First-principles data

r2SCAN gives Ta₂O₅ (tantalum pentoxide) [Cmcm] a molar heat capacity at constant volume at 50 K of 23.1 J/(mol K), a molar heat capacity at constant volume at 100 K of 56.0 J/(mol K), a molar heat capacity at constant volume at 200 K of 101.5 J/(mol K), a molar heat capacity at constant volume at 298 K of 128.1 J/(mol K), a molar heat capacity at constant volume at 600 K of 158.9 J/(mol K) and a molar heat capacity at constant volume at 1000 K of 168.7 J/(mol K). In experiments on Ta2O5 (phase not stated), the heat capacity is 135 J/(mol K) (300 K, crystalline material).
r2SCAN predicts that BaGa₄Sb₂O₁₂ [I4/m] has a molar heat capacity at constant volume at 50 K of 48 J/(mol K), a molar heat capacity at constant volume at 100 K of 133 J/(mol K), a molar heat capacity at constant volume at 200 K of 272 J/(mol K), a molar heat capacity at constant volume at 298 K of 352 J/(mol K), a molar heat capacity at constant volume at 600 K of 435 J/(mol K) and a molar heat capacity at constant volume at 1000 K of 460 J/(mol K).
r2SCAN gives cubic perovskite CsCdF3 [Pm-3m] a molar heat capacity at constant volume at 50 K of 43.0 J/(mol K), a molar heat capacity at constant volume at 100 K of 80.0 J/(mol K), a molar heat capacity at constant volume at 200 K of 107.0 J/(mol K), a molar heat capacity at constant volume at 298 K of 115.5 J/(mol K), a molar heat capacity at constant volume at 600 K of 122.5 J/(mol K) and a molar heat capacity at constant volume at 1000 K of 124.0 J/(mol K).
r2SCAN gives Sc₈IrAl₂ [Immm] a hull distance of 54 meV atom⁻¹, a cohesive energy per atom of 4.64 eV per atom, an electronic density of states at the Fermi level N(E_F) of 0.78 per eV per atom, an unenhanced Sommerfeld coefficient γ of 20.2 mJ/(mol K²), a crystallographic density D_x of 4.25 g/cc and a heat of formation with spin-orbit effects included of -0.410 eV per atom.